Calculated properties

Ta3CaN (Cmcm, No. 63) by DFT (PBEsol) (remark: without LO-TO splitting) => highest-frequency Γ mode without LO–TO splitting 722 1/cm
K2ThI6 (P-31m, No. 162) by PET-OMat-S+D3(BJ) (machine-learned potential) => C44 2.71 GPa, νH 0.316
stannite-type CuZn2GaSe4, temperature: 600, bands: hse06, carriers: holes, doping: 19 by strained cells' levels (r2SCAN, without spin-orbit coupling) => hole deformation potential 1.5 eV
Zr2PtAl3 (Cmmm, No. 65) by DFT (PBEsol) => incompressibility 131 GPa